First-principles data

MnAl3 (I4/mmm) | r2SCAN+rVV10 | cell volume V 114.2 Å³ | number of atoms in the cell 8
Al2Se2ClBr (Pmm2) | PET-MAD-S 1.6+D3(BJ) (machine-learned potential) | unit-cell volume (6 atoms) 135.1 Å³
CaCuTeF (P4/nmm) | HSE | cell volume (8 atoms) 153.1 Å³
Pd3Te4 (R-3m) | r2SCAN+rVV10 | cell volume V (hexagonal axes, 21 atoms) 488.5 Å³
LuSiB (P-6m2) | r²SCAN | unit cell volume 41.97 Å³ | number of formula units Z 1
HgIr(PO4)2 (C2/m) | r²SCAN | cell volume V (Z = 2) 312.5 Å³
La2Zn2Sn (Immm) | HISS+SOC | cell volume (Z = 2) 259.0 Å³
Cu3O4 (P21/c) | r2SCAN+U | cell volume 142.9 Å³ | number of formula units Z 2 | volume per atom 10.21 Å³
TaP (tantalum phosphide) (I41md) | PET-OMAD-S (machine-learned potential) | volume of the conventional unit cell (Z = 4) 123.6 Å³
PbSiP2 (I-42d) | LAK | unit cell volume 383.1 Å³ | number of atoms in the cell 16
La4Co5Ir (C2/m) | r²SCAN | volume of the conventional unit cell (20 atoms) 401.8 Å³
NbW2Pd3 (P4/mmm) | r²SCAN | cell volume (6 atoms) 92.43 Å³ | volume per atom 15.41 Å³
Hf3Ta3Sn2 (R32) | optB88-vdW | volume of the unit cell (hexagonal axes) 486.1 Å³ | number of atoms in the cell 24 | volume per atom 20.25 Å³
Ta4Hf3NbC4 (P1) | GGA-PBEsol | unit cell volume 172.6 Å³ | number of atoms in the cell 12
CsAuTeSe2 (C2/c) | PET-OMat-S (machine-learned potential) | unit-cell volume (Z = 4) 730.5 Å³
Ti2TaNb3N6 (Cm) | GGA-PBE | cell volume 250.3 Å³ | number of formula units Z 2